Within r2SCAN shifted to the HSE06 gap, NaCsC2 [Pbcm] is found to have a n (E ∥ a, λ = 589 nm) of 1.82, a refractive index at 589 nm for light polarized along b of 1.74 and a refractive index n in the crystallographic c direction at λ = 589 nm of 1.69.
PdGeSeS2 [C2/m] was studied in r2SCAN+rVV10 shifted to the HSE06 gap, where its n (E ∥ a, λ = 589 nm) equals 2.81, its refractive index at 589 nm for light polarized along b equals 3.38 and its refractive index at 589 nm normal to the ab plane equals 3.39.